First-principles data

r2SCAN gives the 119Sn Mössbauer resonance in hexagonal SnPt3 in P6_3/mmc, hexagonal a tin isomer shift referenced to SnO2 or CaSnO3 of 1.17 mm/s, a quadrupole splitting (QS) at the Sn site of 0.35 mm/s, an EFG Vzz (Sn) of -4.24 ×10²¹ V/m² and a η of the EFG at Sn of 0.00.
r2SCAN predicts that the 119Sn Mössbauer resonance in trigonal Sn2Pd4Sr3As2 in P-3m1, trigonal has a tin isomer shift referenced to SnO2 or CaSnO3 of 1.95 mm/s, a quadrupole splitting (QS) at the Sn site of -0.21 mm/s, an EFG Vzz (Sn) of 2.56 ×10²¹ V/m² and a η of the EFG at Sn of 0.00.
r²SCAN+rVV10 predicts that the 119Sn Mössbauer spectrum of LaEu2SnN in P4/mmm has a tin isomer shift referenced to SnO2 or CaSnO3 of 1.73 mm/s, a quadrupole splitting (QS) at the Sn site of 0.06 mm/s, an EFG Vzz (Sn) of -0.72 ×10²¹ V/m² and a η of the EFG at Sn of 0.00.
r2SCAN gives the 119Sn Mössbauer resonance in orthorhombic WV2SnO8 in Cmmm, orthorhombic a tin isomer shift referenced to SnO2 or CaSnO3 of 0.31 mm/s, a quadrupole splitting (QS) at the Sn site of 1.51 mm/s, an EFG Vzz (Sn) of -17.8 ×10²¹ V/m² and a η of the EFG at Sn of 0.36.
r²SCAN+rVV10 predicts that the 119Sn Mössbauer resonance in tetragonal Sn4BiSe5 in I4, tetragonal has a tin isomer shift referenced to SnO2 or CaSnO3 of 3.62 mm/s, a quadrupole splitting (QS) at the Sn site of 0.27 mm/s, an EFG Vzz (Sn) of -3.26 ×10²¹ V/m² and a η of the EFG at Sn of 0.19.
r2SCAN gives the 119Sn Mössbauer resonance in trigonal Sn2In6Sr in P-3m1, trigonal a tin isomer shift referenced to SnO2 or CaSnO3 of 2.43 mm/s, a quadrupole splitting (QS) at the Sn site of 0.44 mm/s, an EFG Vzz (Sn) of -5.26 ×10²¹ V/m² and a η of the EFG at Sn of 0.00.
r2SCAN gives the 119Sn Mössbauer resonance in tetragonal SnMgCa2 in P4/mmm, tetragonal a tin isomer shift referenced to SnO2 or CaSnO3 of 1.95 mm/s, a quadrupole splitting (QS) at the Sn site of 0.31 mm/s, an EFG Vzz (Sn) of -3.70 ×10²¹ V/m² and a η of the EFG at Sn of 0.00.
r2SCAN gives the 119Sn Mössbauer resonance in rhombohedral SnGa2Au4Sr in R-3m, rhombohedral a tin isomer shift referenced to SnO2 or CaSnO3 of 2.27 mm/s, a quadrupole splitting (QS) at the Sn site of -0.01 mm/s, an EFG Vzz (Sn) of 0.16 ×10²¹ V/m² and a η of the EFG at Sn of 0.00.